Calculations on a bilayer with SiH on top of In2Se3-tet with HSE06 with r2SCAN's spin-orbit shift yield a calculated lower sheet's gap of 1.50 eV and a calculated upper sheet's gap of 2.91 eV.
With HSE06 with r2SCAN's spin-orbit shift, we obtain for MoTeSe on Mo0.5W0.5Se2 a calculated lower sheet's gap of 1.76 eV and a calculated upper sheet's gap of 1.59 eV.
With HSE06 with r2SCAN's spin-orbit shift, we obtain for a bilayer with GaS on top of WSeTe a calculated lower sheet's gap of 1.49 eV and a calculated upper sheet's gap of 3.30 eV.
Calculations on WSTe on InSe with HSE06 with r2SCAN's spin-orbit shift yield a calculated lower sheet's gap of 2.39 eV and a calculated upper sheet's gap of 1.65 eV.
With HSE06 with r2SCAN's spin-orbit shift, we obtain for a bilayer with WSTe on top of WSe2 a calculated lower sheet's gap of 1.72 eV and a calculated upper sheet's gap of 1.65 eV.
Calculations on a bilayer with WSi2N4 on top of GeSe with HSE06 with r2SCAN's spin-orbit shift yield a calculated lower sheet's gap of 1.819 eV and a calculated upper sheet's gap of 2.730 eV.
Calculations on a bilayer with GeH on top of MoSi2N4 with HSE06 with r2SCAN's spin-orbit shift yield a calculated lower sheet's gap of 2.396 eV and a calculated upper sheet's gap of 1.952 eV.
Calculations on Mo0.25W0.75Te2 on In2Se3-oct with HSE06 with r2SCAN's spin-orbit shift (remark: unreliable, as it has next to no gap) yield a calculated lower sheet's gap of 1.50 eV and a calculated upper sheet's gap of 1.22 eV.
With HSE06 with r2SCAN's spin-orbit shift, we obtain for a bilayer with ZrS2 on top of PtSe2 a calculated lower sheet's gap of 1.74 eV and a calculated upper sheet's gap of 1.98 eV.
Calculations on CdPSe3 on PtSe2 with HSE06 with r2SCAN's spin-orbit shift yield a calculated lower sheet's gap of 1.741 eV and a calculated upper sheet's gap of 2.368 eV.
Calculations on a bilayer with YOI on top of ZrS2 with HSE06 with r2SCAN's spin-orbit shift yield a calculated lower sheet's gap of 1.98 eV and a calculated upper sheet's gap of 4.44 eV.
With HSE06 with r2SCAN's spin-orbit shift, we obtain for a bilayer with PtO2 on top of HfS3 a calculated lower sheet's gap of 1.937 eV and a calculated upper sheet's gap of 3.429 eV.
Calculations on a bilayer with SnSe2 on top of BiOBr with HSE06 with r2SCAN's spin-orbit shift yield a calculated lower sheet's gap of 3.08 eV and a calculated upper sheet's gap of 1.45 eV.
Calculations on a bilayer with PbFI on top of MoSSe with HSE06 with r2SCAN's spin-orbit shift yield a calculated lower sheet's gap of 1.938 eV and a calculated upper sheet's gap of 2.774 eV.
With HSE06 with r2SCAN's spin-orbit shift, we obtain for a bilayer with BiOCl on top of SnS2 a calculated lower sheet's gap of 2.46 eV and a calculated upper sheet's gap of 3.51 eV.
With HSE06 with r2SCAN's spin-orbit shift, we obtain for a bilayer with MoSeS on top of Cu2WS4 a calculated lower sheet's gap of 2.48 eV and a calculated upper sheet's gap of 1.94 eV.
With HSE06 with r2SCAN's spin-orbit shift, we obtain for MoTeSe on WSeTe a calculated lower sheet's gap of 1.493 eV and a calculated upper sheet's gap of 1.592 eV.
With HSE06 with r2SCAN's spin-orbit shift, we obtain for a bilayer with HfS2 on top of WSTe (remark: unreliable, as it has next to no gap) a calculated lower sheet's gap of 1.65 eV and a calculated upper sheet's gap of 2.01 eV.
With HSE06 with r2SCAN's spin-orbit shift, we obtain for a bilayer with PbBi2Te4 on top of WSe2 a calculated lower sheet's gap of 1.72 eV.
With HSE06 with r2SCAN's spin-orbit shift, we obtain for a bilayer with SnS on top of MoTe2 a calculated lower sheet's gap of 1.37 eV and a calculated upper sheet's gap of 2.13 eV.
Calculations on a bilayer with InOBr on top of MgAl2Se4 with HSE06 with r2SCAN's spin-orbit shift yield a calculated lower sheet's gap of 2.10 eV and a calculated upper sheet's gap of 3.65 eV.